GaTi4Te8 (space group F-43m) by r2SCAN+rVV10 -> total spin moment 0.00 μB/formula unit
cubic ferrosoferric oxide by r2SCAN -> total magnetic moment per formula unit 14.0 μB
ThRuB2 (space group Pnma) by PBE -> net moment m per formula unit 0.00 Bohr magnetons
Nb3Mn2Ge3O (space group P63/mcm) by r2SCAN -> net moment m per formula unit 0.00 Bohr magnetons
ScNi4P2 (space group P42/mnm) by PBEsol -> magnetic moment 0.00 μB/formula unit
Gd2BiO2 (space group I4/mmm) by r2SCAN+rVV10 -> magnetic moment 0.00 μB/formula unit
bismuth magnesium titanate (Bi2MgTiO6) (space group I4mm) by r2SCAN+rVV10 -> magnetic moment 0.00 μB per formula unit
ThAu2Si2 (space group I4/mmm) by PBE -> magnetic moment per formula unit 0.00 μB
Ca2Mn5Co12 (space group R-3m) by PBE (remark: another spin order may be lower) -> total magnetic moment 20.16 μB/formula unit
YCu6O8Cl (space group Fm-3m) by r2SCAN -> magnetic moment per formula unit 2.00 μB
Cd3CuSn2O8 (space group Pm) by PBEsol (remark: another spin order may be lower) -> magnetic moment 1.00 μB per formula unit
SnV2O5 (space group Pmmn) by r2SCAN+rVV10 -> total magnetic moment 0.00 μB per formula unit
Ba3Zn3N4 (space group I-43m) by r2SCAN -> total magnetic moment per formula unit 0.00 μB
Ag12Cd6Sn4MoSiTe12Se12 (space group C2) by r2SCAN+rVV10 (remark: the magnetic order is undecided) -> net magnetic moment 1.98 μB per formula unit
dicalcium cuprate (Ca2CuO3) (space group Immm) by r2SCAN0 (remark: in its own antiferromagnetic order) -> net moment 0.00 μB/formula unit
SbOCl2 (space group Cm) by HSE06+D3 -> total magnetic moment 0.00 μB per formula unit
LiMn2Si4B24 (space group P1) by r2SCAN -> total spin moment 0.00 μB/formula unit
La3OsI3 (space group P21/m) by r2SCAN+rVV10 -> magnetic moment per formula unit 0.00 μB
Hf3Ag4 (space group I4/mmm) by r2SCAN -> total spin moment per formula unit 0.00 μB
Ra3Sn2O5S2 (space group I4/mmm) by r2SCAN+rVV10 -> total magnetic moment 0.00 μB per formula unit
Ni7Al (space group I4/mmm) by vdW-DF -> total spin moment 2.49 μB per formula unit
FrRbMnF5 (space group Pmmm) by r2SCAN -> magnetic moment 0.00 μB/formula unit
CrTa12O33 (space group C2) by r2SCAN -> total magnetic moment 0.00 μB per formula unit
tungsten(V) oxide (W2O5) (space group C2/c) by r2SCAN -> magnetic moment per formula unit 0.00 μB